* Au(001) on SrMoO3(110) (cubic perovskite structure): r2SCAN+rVV10 interfacial cleavage energy 1.40 J m⁻², work of adhesion (limited to the metal's work of cohesion) 1.40 J m⁻², contact angle 90 degrees, interfacial distance 2.07 angstrom
* Cd(0001)/Ti₂N(111): r2SCAN+rVV10 interfacial cleavage energy 1.63 J m⁻², work of adhesion (limited to the metal's work of cohesion) 0.919 J m⁻², contact angle 0 degrees, interfacial distance 2.55 angstrom
* TbZn(111) [Pm3̄m] covered by PrB₆(111) [Pm3̄m]: r2SCAN+rVV10 work of separation (WoS) 2.01 J m⁻², smallest cross-interface atomic separation 2.26 angstrom, contact potential difference (CPD) 0.24 eV
* Ag(001)/B-terminated HfB₂(0001): r2SCAN+rVV10 interfacial cleavage energy 2.81 J m⁻², work of adhesion (limited to the metal's work of cohesion) 2.59 J m⁻², contact angle 0 degrees, interfacial distance 2.17 angstrom
* BaMoO₃(111) [Pm3̄m] covered by TaSi₂(0001) [P6₄22], fit 4: r2SCAN+rVV10 work of separation (WoS) 3.26 J m⁻², smallest cross-interface atomic separation 2.44 angstrom, contact potential difference (CPD) 0.365 eV
* MoTe₂(0001) [P6₃/mmc] covered by PbSe(100) [Fm3̄m]: r2SCAN+rVV10 work of separation (WoS) 0.409 J m⁻², smallest cross-interface atomic separation 3.75 angstrom, potential step due to the interface dipole -0.0796 eV
* GeTe(100) [Fm3̄m] covered by Bi₂OS₂(001) [P4/nmm]: r2SCAN+rVV10 work of separation (WoS) 0.35 J m⁻², smallest cross-interface atomic separation 3.30 angstrom
* P42/mnm MoO2(101) on P42/mnm SnO2(101): r2SCAN+rVV10 (remark: this method failed a lab check: work of separation) work of separation (WoS) 3.41 J m⁻²